| Compound | Space group | Theory | Isochoric specific heat capacity (298 K) [J g⁻¹ K⁻¹] |
|---|---|---|---|
| KSbCl6 | C2/c | r2SCAN+rVV10 | 0.499 |
| CuVO4 | Imma | r2SCAN+rVV10 | 0.601 |
| rhombohedral LaOF | R-3m | DFT (r2SCAN) | 0.374 |
| KAuO | #139 | DFT (r2SCAN) | 0.262 |